First-principles data

Calculations on a neutral Zn-on-Sc antisite (next to 3 Sc, 1 Y and 12 Zn) in YSc3Zn8 (P3m1) (36-atom cell, from the pure elements) with PBEsol yield a formation energy of 0.6 eV.

Calculations on a V(Sn)^{×} center in tetragonal intermetallic Ti2Ni2Sn (#136) (40-atom cell, from the pure elements) with r²SCAN+SOC (remark: doubtful: it includes the strain energy of another functional's geometry) yield a formation energy of 3.4 eV.

With r²SCAN, we obtain for a V(Pt)^{×} center in C1b MnPtSn (Pt-rich) a formation energy of 2.5 eV.

Calculations on a V(Ni)^{×} center (site 1 of 4) in tetragonal intermetallic Hf2Ni9Sn (#123) (48-atom cell, from the pure elements) with r²SCAN yield a formation energy of 1.0 eV.

With r²SCAN, we obtain for a neutral Li interstitial in Mn2CrGeS6 (R3) (30-atom cell, from the pure elements) a formation energy of -2.0 eV.

With HSE06, we obtain for a V(Te)^{×} center (site 1 of 2) in a sheet of Ta2Te2Se (30-atom cell, from the pure elements) (remark: doubtful: it includes the strain energy of another functional's geometry) a formation energy of 2.6 eV.

Calculations on a V(Ni)^{×} center in cubic intermetallic Ti6NiPd (#200) (Ni-rich) with r²SCAN yield a formation energy of 3.3 eV.

With r²SCAN+rVV10, we obtain for a neutral Ag vacancy (site 1 of 2) in Ag2MnAlS4 (I-4) (32-atom cell, from the pure elements) a formation energy of 1.3 eV.

With r²SCAN, we obtain for a V(Si)^{×} center in orthorhombic scandium nickel silicide (Sc2Ni2Si3) (#63) (site 8f at 0 0.43 0.07, Si-rich) a formation energy of 2.1 eV.

Calculations on a Rh(Pd)^{×} center in tetragonal intermetallic Y4Rh3Pd (#123) (32-atom cell, from the pure elements) with r²SCAN+SOC yield a formation energy of 0.1 eV.

With PBEsol, we obtain for a Ni(Cu)^{×} center in cubic cobalt nickel copper silicide (CoNiCuSi) (#216) (32-atom cell, from the pure elements) a formation energy of -0.1 eV.

With PBEsol, we obtain for a V(H)^{×} center in monoclinic SrHOI (#12) (32-atom cell, from the pure elements) a formation energy of 3.0 eV.

Calculations on a V(Sn)^{×} center in rhombohedral lead tin bromide (Pb2SnBr6) (#166) (36-atom cell, from the pure elements) with HSE06 (remark: doubtful: it includes the strain energy of another functional's geometry) yield a formation energy of 1.4 eV.

Calculations on a neutral N vacancy in Zr8C5N3 (R-3m) (N-rich) with r²SCAN yield a formation energy of 3.5 eV.

Calculations on a neutral O vacancy in Zn2TiO4 (P4322) (site 8d at 0.02 0.26 0.25, O-rich) with r²SCAN yield a formation energy of 4.7 eV.

Calculations on a neutral Cd-on-Sn antisite in CdSnZnO3 (P21/m) (24-atom cell, from the pure elements) with optB88-vdW (remark: doubtful: it includes the strain energy of another functional's geometry) yield a formation energy of 1.5 eV.

Calculations on a neutral Sn vacancy (site 1 of 2) in PbCdSn2Se4 (Pm) (32-atom cell, from the pure elements) with r²SCAN+rVV10 yield a formation energy of 0.6 eV.

With r²SCAN, we obtain for a V(Hf)^{×} center in triclinic lutetium hafnium oxide (Lu4Hf3O12) (#2) (Hf-rich) a formation energy of 15.8 eV.

With r²SCAN, we obtain for a V(Cd)^{×} center (site 4 of 4) in trigonal Cd4Hg2S5Se (#156) (36-atom cell, from the pure elements) a formation energy of 4.2 eV.

With HSE06, we obtain for a V(C)^{×} center (site 8 of 9) in monoclinic Ge5Si2C9 (#6) (32-atom cell, from the pure elements) (remark: doubtful: it includes the strain energy of another functional's geometry) a formation energy of 0.1 eV.

Calculations on a V(W)^{×} center in tetragonal titanium tungsten platinum silicide (TiWPt2Si4) (#123) (32-atom cell, from the pure elements) with r²SCAN+SOC yield a formation energy of 0.9 eV.

Calculations on a V(Cd)^{×} center in orthorhombic BaCd4Al12Se9S12 (#42) (Cd-rich) with r²SCAN yield a formation energy of 0.0 eV.

Calculations on a C(Si)^{×} center (site 1 of 2) in hexagonal MoSi2C3 (#186) (48-atom cell, from the pure elements) with r²SCAN yield a formation energy of 4.1 eV.

With PBEsol, we obtain for a Cu(i)^{×} center in trigonal rubidium osmium fluoride (Rb2OsF6) (#164) (27-atom cell, from the pure elements) a formation energy of 2.3 eV.